First-principles data

Crystal; Space group; Theory; Result
MgSc2Au2; P4/mbm; r2SCAN+D3(BJ); "unit-cell volume (Z = 2) 200.1 Å³; volume per atom 20.01 Å³"
Pt3NbSe2Te6; P3m1; LDA; unit-cell volume (12 atoms) 278.1 Å³
MgKCl3; R-3, No. 148; PET-OMAD-S (machine-learned potential); unit-cell volume (hexagonal axes, Z = 6) 789.3 Å³
AsOF; P21/c; r2SCAN+rVV10; unit-cell volume (12 atoms) 189.5 Å³
Mo2Ir3Co3; Pm, No. 6; PBEsol; unit-cell volume (Z = 1) 102.4 Å³
Ga5N2As2Sb; R3m; HSE12s; "unit-cell volume (hexagonal axes) 568.2 Å³; number of formula units Z 3; volume per atom 18.94 Å³"
HgIn2Te4; I-42m; r2SCAN+D3; "unit-cell volume 491.1 Å³; number of formula units Z 2"
CrMoCN; P-3m1; PBEsol; unit-cell volume (Z = 2) 71.83 Å³
Ga4PAs3; Cm, No. 8; GFN1-xTB (tight binding); "unit-cell volume 377.3 Å³; number of formula units Z 2"
FrCuInF6; Imma, No. 74; r2SCAN; "unit-cell volume 620.6 Å³; number of formula units Z 4"
cubic double perovskite Sr2CrNbO6; -; r2SCAN; "unit-cell volume 489.6 Å³; number of formula units Z 4; volume per atom 12.24 Å³"
ordered Mg0.5Zn0.5Se; P6_3mc, No. 186; LDA; "unit-cell volume (8 atoms) 188.1 Å³; volume per atom 23.51 Å³"
Ti3AlO6; R3; PBEsol; unit-cell volume (hexagonal axes, 30 atoms) 294.8 Å³
SrRh2Al3; Cmcm, No. 63; r2SCAN; unit-cell volume (24 atoms) 453.8 Å³
Re53Sn; R32; PBEsol; "unit-cell volume (hexagonal axes) 2370 Å³; number of atoms in the cell 162; volume per atom 14.63 Å³"
Ti3Co2Si3; Cmcm, No. 63; PBEsol; unit-cell volume (Z = 4) 424.2 Å³
Ba2ZrHfO6; Fm-3m, No. 225; SCAN; "unit-cell volume 582.8 Å³; number of atoms in the cell 40; volume per atom 14.57 Å³"
KMgP; P4/nmm, No. 129; r2SCAN; "unit-cell volume 149.2 Å³; number of atoms in the cell 6; volume per atom 24.87 Å³"
CaZnGeO4; Pnma; r2SCAN+U; unit-cell volume (28 atoms) 361.5 Å³
dibismuth triselenide; P2_1/m, No. 11; r2SCAN+D4; unit-cell volume (Z = 2) 307.6 Å³
HfMnCoRh; F-43m, No. 216; r2SCAN; "unit-cell volume 238.4 Å³; number of atoms in the cell 16"
PdPtZnPb; Cmcm, No. 63; r2SCAN; "unit-cell volume 282.4 Å³; number of atoms in the cell 16; volume per atom 17.65 Å³"
ScGeBO5; C2/c, No. 15; r2SCAN+rVV10; "unit-cell volume 289.0 Å³; number of formula units Z 4"
Li4SbVO6; C2; PET-OMat-S (machine-learned potential); "unit-cell volume 232.4 Å³; number of formula units Z 2; volume per atom 9.684 Å³"
Ga3Al2P4Sb; C2, No. 5; GFN1-xTB (tight binding); "unit-cell volume 458.1 Å³; number of formula units Z 2"
KLiCrO4; I-4, No. 82; PET-MAD-S 1.6 (machine-learned potential); "unit-cell volume 241.2 Å³; number of atoms in the cell 14"
Hf2ZrCo9; R-3m, No. 166; r2SCAN; "unit-cell volume (hexagonal axes, Z = 3) 474.5 Å³; volume per atom 13.18 Å³"
yttrium oxyselenide; P-3m1, No. 164; r2SCAN; "unit-cell volume 86.55 Å³; number of formula units Z 1"
ScTiZn2; P4/mmm, No. 123; r2SCAN; unit-cell volume (4 atoms) 67.72 Å³
Sr2Pt2Cd; Immm; r2SCAN; "unit-cell volume 249.9 Å³; number of formula units Z 2"
WPt3Ag2; P4/mmm, No. 123; EAM (force field); unit-cell volume (6 atoms) 94.83 Å³
InGaAlBN4; I-4; PBEsol; "unit-cell volume 166.1 Å³; number of formula units Z 2; volume per atom 10.38 Å³"